Calculations on Ca2Ni2CN (P4/mmm) with r2SCAN+rVV10 yield a unit-cell volume of 91.44 Å³ and a number of atoms in the cell of 6.

With MACE-MPA-0 (machine-learned potential), we obtain for Al₂B₂Sb₃P (Fmm2, orthorhombic) a volume of the unit cell (32 atoms) of 679.8 Å³.

With r²SCAN, we obtain for MnPt2Cu (P4/mmm) a cell volume of 56.20 Å³ and a number of formula units Z of 1.

Calculations on CdZn3Se3Te (Pmm2) with PBE+D3(BJ) yield a unit cell volume of 205.8 Å³, a number of atoms in the cell of 8 and a volume per atom of 25.72 Å³.

With r2SCAN+rVV10, we obtain for Nb₂AlScTe₆ (P-1, triclinic) a volume of the unit cell (20 atoms) of 572.4 Å³.

With B3LYP, we obtain for Sr2Si5N8 (Pmn21) a unit cell volume (Z = 2) of 369.9 Å³ and a volume per atom of 12.33 Å³.

With r²SCAN, we obtain for V₂WTaC₄ (C2/m, monoclinic) a cell volume V (Z = 2) of 158.2 Å³.

Calculations on Au₃CuEu₂Ge₄ (C222, orthorhombic) with PET-OMat-S (machine-learned potential) yield a unit cell volume of 411.0 Å³ and a number of formula units Z of 2.

With r²SCAN, we obtain for Zn6S5Te (Cm) a cell volume V (24 atoms) of 502.9 Å³.

With r²SCAN, we obtain for Zr₂Ge₃Te (Cmcm, orthorhombic) a unit cell volume of 506.6 Å³ and a number of formula units Z of 4.

With GGA-PBEsol, we obtain for TiZrS₄ (P-4m2, tetragonal) a volume of the unit cell (6 atoms) of 112.9 Å³.

With GGA-PBEsol, we obtain for MnAl₂Mg₂S₆ (C2/m, monoclinic) a cell volume V of 386.2 Å³ and a number of atoms in the cell of 22.